1. P6₃/m Ti₃Se₄(101̄0)/R3̄c GaF₃(101̄4) interface: r2SCAN+rVV10 (remark: this method failed a lab check: work of separation) work of separation (WoS) 1.36 J/m2
2. trigonal Ge₂As₂Te₅ (space group P3̄m1, #164): rVV10 computed maximum bandgap in the neighbourhood of the Fermi energy 0.300 eV, computed ε(lowest unoccupied) − ε(highest occupied) 0.300 eV
3. P2₁/c MoO₂(100)/Pmc2₁ ScAlN₂(100) [wurtzite (11-20)] interface: r2SCAN+rVV10 shortest nearest-neighbour distance across the interface 2.05 Å, interface dipole 2.12 eV
4. ferroelectric lithium tantalate (space group R3c, #161): r²SCAN one-third of the trace of the high-frequency dielectric tensor 4.627, long-wavelength refractive index n_∞ averaged over polarisation directions 2.151, Δn (n_e − n_o) 0.009; vs experiment: electronic permittivity = 4.497 (single crystal, in the basal plane, 300 K, polarized infrared reflectivity), refractive index = 2.175 (single crystal, at 589 nm), size of the birefringence = 0.006 (single crystal, at 589 nm)
5. monoclinic Cu₂ZnGeTe₃S (space group Cm, #8), Al incorporated on the Ge sublattice: HSE transition level ε(0/1-) measured from the VBM 0.05 eV, transition level ε(0/1-) measured down from the CBM 0.44 eV
6. Ia3̄ Sc₂O₃(100) with a Fm3̄m Rh(100) overlayer, coincidence cell 2: r2SCAN+rVV10 with HSE06 band edges (remark: this method failed a lab check: a barrier's change between two metals on one substrate) Schottky barrier to the conduction band 2.47 eV, Schottky barrier to the valence band 3.21 eV
7. cubic Cs₂NaCrF₆ (space group Fm3̄m, #225): r2SCAN+rVV10 max. atomic spin moment m_s 2.555 μB
8. monoclinic lithium azide (space group C2/m, #12), Li-site vacancy, in equilibrium with the phases into which the crystal would decompose: r2SCAN with HSE06 band edges formation energy (charge +1, Fermi level at VBM) -1.32 eV, formation energy (charge 0, Fermi level at VBM) 1.97 eV, formation energy (charge -1, Fermi level at VBM) 4.20 eV
9. triclinic C₂₈H₃₂Cl₂MnN₈O₂ (space group P1̄, #2): r2SCAN+rVV10 shifted to the HSE06 gap direct absorption edge (α = 1 μm⁻¹) 4.00 eV, computed E_onset − E_g 0.11 eV, direct absorption edge (α = 10 μm⁻¹) 6.03 eV, direct-transition absorption coefficient α(589 nm) 0.00 per μm, ideal solar cell efficiency for a 0.5 μm thick absorber with direct absorption only 0.0 %
10. tetragonal Y₂Pt₃AgGa₄ (space group P4̄m2, #115): r²SCAN worst-axis ρ_0λ 37.9 ×10⁻¹⁶ Ω m²
11. galena (PbS) (space group Fm-3m), (110) surface, 12.5 Å film: GGA-PBEsol surface energy σ 0.41 J/m2
12. Fe8Al2Si (space group C2/m): r²SCAN aluminum site moment -0.11 μB, silicon site moment -0.10 μB
13. tetragonal SrCa₂RhIn (space group P4/mmm, #123): r²SCAN electron count per formula unit in the interstitial region 0.27
14. tetragonal Mg₂CdZnSe₄ (space group P4̄m2, #115), +1% biaxial strain in the (110) plane: r²SCAN cell parameter a 4.175 Å, unit-cell parameter c 12.00 Å, calculated density 4.306 g/cm^3, avg. NN distance r_NN 2.551 Å, shortest Cd–neighbor distance in the first coordination shell 2.648 Å, longest Cd bond length in the first coordination shell 2.648 Å
15. hexagonal La₃ZnGa₃Ge₂ (space group P6̄2m, #189): r²SCAN N_4p(E_F) of Ge in states/(eV·Ge atom) 0.15
16. cubic Ba₂PtZrO₆ (space group Fm3̄m, #225): r²SCAN electron band mass 0.45 m_0
17. cubic CaSiO3 perovskite (space group Pm-3m), -4.5% uniaxial strain along [001]: HSE computed smallest valence-to-conduction band gap at the same k-point 7.176 eV, hole eff. mass (directional harmonic avg.) 0.867 m_0, strain energy per atom 19.61 meV per atom, uniaxial stress (+ tensile, − compressive) -15.96 GPa
18. orthorhombic Ga₂GeO₅ (space group Pnnm, #58): r²SCAN mean atomic volume 12.3 Å³ per atom
19. rhombohedral NiTi₃S₆ (space group R3̄, #148), (0001) surface plane, terminated by 3 S, with Ti beneath: r²SCAN work function 5.70 eV
20. Ta3B2As (space group P63/mmc): r²SCAN shortest Ta–B bond length 2.25 Å, shortest Ta–As bond length 2.65 Å
21. orthorhombic lithium hexachloroiridate(IV) (space group Pnnm, #58): r²SCAN E_hull 0.0 meV per atom, cohesive energy (E_coh) 3.28 eV/atom, calculated density 3.63 g/cm^3, formation energy with SOC -1.287 eV/atom, SOC-corrected cohesive energy 3.19 eV/atom
22. Mn2Ir3Au2 (space group I4/mmm): r²SCAN maximum local moment m_max 3.89 μB, μ_0M_s 0.00 T, absolute spin polarisation at the Fermi level 0.00 %, energy gain of the FM state over the most stable alternative spin configuration -186 meV per magnetic atom
23. Mg2Rh3Ge2 (space group R3m): r²SCAN ratio of absorption cross-section to particle volume for a small sphere suspended in water at wavelengths of 400 to 700 nm 22 μm²/μm³, ratio of absorption cross-section to particle volume for a small sphere suspended in water at wavelengths of 700 to 1350 nm 6.8 μm²/μm³
24. tetragonal Ta₃B₂ (space group P4/mbm, #127), Sc incorporated on the Ta sublattice (12-fold site), 1 in 18: GGA-PBEsol energy of substitution 1.17 eV